Q: What does HSE give for hexagonal barium diselenide (BaSe2) (P6_3/mmc)?
A: The complexity factor of the electrons in HSE06 is 1.9, the electron mass in HSE06, in the lightest direction is 0.83 mₑ, the electron mass in HSE06, in the heaviest direction is 1.48 mₑ, the least vertical distance from the electrons' band to the next, near its edge, in HSE06 is 0.48 eV, the assured complexity factor of the electrons in HSE06 is 1.9 and the assured density-of-states mass of the electrons in HSE06 is 1.82 mₑ.